Simulation summary

Formula; Space group; Method; Result
TlInSSe; R3m; PBE; unit-cell volume (hexagonal axes, Z = 3) 322.9 Å³
CaNiAl; Pbcm; r2SCAN; "cell volume (Z = 4) 228.6 Å³; volume per atom 19.05 Å³"
Sc₇HfV₇O₂₈(CO₄); Fmm2; r2SCAN; volume of the unit cell (192 atoms) 2191 Å³
Ag₂TeI₄; I4/m; GFN1-xTB (tight binding); conventional cell volume (Z = 2) 493.7 Å³
LaH₂I; P3̄m1; rVV10; unit cell volume (Z = 2) 168.9 Å³
cesium silver manganese chloride (Cs₂AgMnCl₆); Fm3̄m; r²SCAN+rVV10; "volume of the unit cell 1044 Å³; number of formula units Z 4"
ordered In₀.₅Al₀.₅As₀.₅P₀.₅; P222₁; LC-ωPBE+SOC; unit cell volume (8 atoms) 185.5 Å³
α-tin; Fd3̄m; rev-vdW-DF2; "unit cell volume 297.9 Å³; number of atoms in the cell 8"
copper titanium vanadium selenide (Cu₆TiVSe₈); F4̄3m; r2SCAN; volume of the conventional unit cell (64 atoms) 1421 Å³
cesium potassium lanthanum chloride (Cs₂KLaCl₆); Fm3̄m; r²SCAN0; "cell volume 1510 Å³; number of atoms in the cell 40"
gold chromium tin telluride (AuCrSnTe₅); P2₁/m; r²SCAN+rVV10; "unit cell volume 436.2 Å³; number of atoms in the cell 16; volume per atom 27.26 Å³"
cesium iron fluoride (CsFeF₃); Imm2; PBE; cell volume (40 atoms) 762.8 Å³
Mg₂SSe; I4̄2d; r²SCAN+D4; "volume of the conventional unit cell 386.9 Å³; number of formula units Z 4"
ZrSHCl; R3m; HSE06+D3; "unit cell volume (hexagonal axes) 204.9 Å³; number of atoms in the cell 12"
K2MgCrF6; P4/mmm; HSE06; "volume of the conventional unit cell 138.6 Å³; number of formula units Z 1; volume per atom 13.86 Å³"
Zn₃TlPAs₂; P6̄m2; r2SCAN; "conventional cell volume 151.7 Å³; number of formula units Z 1"
Cd3SSeTe; Imm2; PBEsol; "unit cell volume 275.8 Å³; number of atoms in the cell 12"
GdPb3; Pm-3m; r²SCAN+rVV10; "conventional cell volume (4 atoms) 112.8 Å³; volume per atom 28.19 Å³"
Co₂Cu₂Ni intermetallic; C2/m; PBEsol; "volume of the conventional unit cell 107.7 Å³; number of atoms in the cell 10; volume per atom 10.77 Å³"
MnAl₂O(BO₃)₂; R3̄; r²SCAN+U; "unit cell volume (hexagonal axes) 438.5 Å³; number of atoms in the cell 36; volume per atom 12.18 Å³"
TiAl₄ intermetallic; R3̄m; MACE-MPA-0 (machine-learned potential); "cell volume V (hexagonal axes, 15 atoms) 247.0 Å³; volume per atom 16.47 Å³"
Li2CoMnO4; P2/c; PBE+U; "unit cell volume 144.8 Å³; number of formula units Z 2; volume per atom 9.050 Å³"
ScZrRuIr; F-43m; r2SCAN; cell volume (16 atoms) 271.6 Å³
tantalum silicide (TaSi); Cmmm; LDA; unit-cell volume (Z = 2) 60.39 Å³
ZrBi₂ intermetallic; I4/mmm; r²SCAN+rVV10; "unit cell volume 153.6 Å³; number of formula units Z 2"
CeFe5Rh10; I4/mmm; r2SCAN; unit-cell volume (Z = 2) 451.8 Å³
BaGa₄Zn₃ intermetallic; P4/mmm; SG4; cell volume (Z = 1) 157.5 Å³
ScNbPd14; P4/mmm; r2SCAN; volume of the conventional unit cell (16 atoms) 243.5 Å³
AgBi₂SbO₆; P2₁/c; r²SCAN+rVV10; "cell volume 302.6 Å³; number of atoms in the cell 20; volume per atom 15.13 Å³"
Li₃GaGeO₅; C2/m; r2SCAN; "unit cell volume 342.4 Å³; number of atoms in the cell 40"
BiI₃ (bismuth triiodide); P3̄1m; PBE+D3; unit cell volume (8 atoms) 362.0 Å³
tantalum ruthenium silicide (TaRuSi); P6̄m2; mBEEF; "unit cell volume 43.01 Å³; number of formula units Z 1"